Computed values

According to PET-MAD-S 1.6+D3(BJ) (machine-learned potential), BCT-zinc oxide has a unit cell volume (8 atoms) of 97.44 Å³.

At the PBE+U level, EuPt4In2Al2 (space group P63/mmc) shows a unit cell volume (18 atoms) of 362.5 Å³.

At the r²SCAN+SOC level, tetragonal Ta4AlSn (space group #97) shows a unit cell volume of 218.6 Å³, a number of formula units Z of 2 and a volume per atom of 18.22 Å³.

According to MACE-MPA-0 (machine-learned potential), tetragonal TiW (space group #141) has a unit cell volume (8 atoms) of 129.6 Å³.